a (0001)-oriented ZnNiY surface (P6̄2m, no. 189) (spin polarization neglected) was studied in r²SCAN, where its surface energy equals 1.4 J/m2.
MgI₂O₆ (P2₁, no. 4) (calculated at 600 K) was studied in r²SCAN, where its cubic forces at classical thermal displacements percent of harmonic equals 23, its four phonon percent of heat carrying phonons scattering equals 15 and its tunnelling percent of conductivity equals 31.
Within r2SCAN+rVV10, SnNTe (P2₁/c, no. 14) is found to have a mean Bader basin volume (Sn) of 28.3 Å³, a mean Bader basin volume (N) of 18.9 Å³ and a mean Bader basin volume (Te) of 42.5 Å³.
Within HSE06, MoTa₂Ti (P4/mmm, no. 123) (remark: doubtful: it includes the strain energy of another functional's geometry) is found to have an energy of formation of 0.0 eV/atom.
Within r²SCAN, AlW (Pm3̄m, no. 221) (remark: the magnetic order is undecided) is found to have a largest atomic moment of 0.48 μB, a magnetisation of 0.00 T, a size of the spin polarisation at Fermi level of 0.00 % and a lead of parallel spins over the best other order of -3 meV per magnetic atom.
Within HSE06 + spin-orbit coupling, holes in CuScAs2O7 (C2) is found to have a Seebeck coefficient at 300 K (doping 1e+18 per cm³) of 749 μV/K, a Seebeck coefficient at 300 K (doping 1e+19 per cm³) of 551 μV/K, a Seebeck coefficient at 300 K (doping 1e+20 per cm³) of 353 μV/K and a Seebeck coefficient at 300 K (doping 1e+21 per cm³) of 158 μV/K.
PdFr₂H₆ (Fm3̄m, no. 225) was studied in r2SCAN+rVV10+SOC, where its mean electron mass equals 1.02 m_e.
Ir₃RuSr₈ (Pm3̄m, no. 221) (ε_[111] = +2%, uniaxial) was studied in HSE06, where its calculated band gap equals 0.0 eV.
Ca₃SbBr₃ (Pm3̄m, no. 221) was studied in r2SCAN+rVV10, where its nearest neighbours (Ca–Br) equals 3.03 Å and its nearest neighbours (Ca–Sb) equals 3.03 Å.
Within PET-OMAD-S (machine-learned potential), Na2MgTiTe4 (P2/m) is found to have an energy of formation of -0.8 eV/atom.
PdMnTiHf (P4mm, no. 99) was studied in r²SCAN, where its density equals 10.39 g/cm³, its mean distance to the nearest neighbour equals 2.655 Å, its lattice constant a equals 3.104 Å, its lattice constant c equals 6.431 Å and its mean distance from the Pd site to its 14 nearest neighbours equals 2.950 Å.
Within r2SCAN+rVV10 with HSE06 band edges, Mn on the Cd site in CdRbCl₃ (Pnma, no. 62) is found to have a transition level above valence band (+2/+1) of 0.47 eV, a transition level below conduction band (+2/+1) of 4.65 eV, a transition level above valence band (+1/0) of 1.42 eV and a transition level below conduction band (+1/0) of 3.69 eV.